First-principles data

CoPt₃Cu₈Al₂ in Pm was studied in MACE-MPA-0 (machine-learned potential), where its unit-cell volume equals 187.0 Å³, its number of atoms in the cell equals 14 and its volume per atom equals 13.36 Å³.
Fe₃Ni in Cmmm was studied in MACE-MPA-0 (machine-learned potential), where its unit-cell volume equals 94.44 Å³, its number of atoms in the cell equals 8 and its volume per atom equals 11.80 Å³.
Within EAM (force field), L10 NiFe in P4/mmm is found to have a unit-cell volume of 22.67 Å³ and a number of formula units Z of 1.
C4Te6 in P21/c was studied in rVV10, where its unit-cell volume equals 550.0 Å³ and its number of formula units Z equals 2.
NbTi₃Ge₄ in Pmmm was studied in PET-OMAD-S (machine-learned potential), where its unit-cell volume (8 atoms) equals 126.7 Å³.
Ba₄MgZn₃Ge₄ in Imm2 was studied in PBEsol, where its unit-cell volume equals 659.1 Å³ and its number of formula units Z equals 2.
Within r2SCAN+rVV10, SnSiI8 in P213 is found to have a unit-cell volume of 1736 Å³ and a number of formula units Z of 4.
CaCuP in P6₃/mmc was studied in LDA, where its unit-cell volume (Z = 2) equals 104.0 Å³.
Pd₄Cu₃H₃ in I4mm was studied in r2SCAN+rVV10, where its unit-cell volume equals 202.4 Å³, its number of atoms in the cell equals 20 and its volume per atom equals 10.12 Å³.
Within r2SCAN, Ba₂La₂NiAs₄ in P2/m is found to have a unit-cell volume of 1061 Å³, a number of formula units Z of 4 and a volume per atom of 29.47 Å³.
Within LDA, rhodium metal in R3̄m is found to have a unit-cell volume (hexagonal axes) of 120.0 Å³ and a number of atoms in the cell of 9.
Within PBE, lanthanum monobromide in Pm3̄m is found to have a unit-cell volume (Z = 1) of 54.52 Å³ and a volume per atom of 27.26 Å³.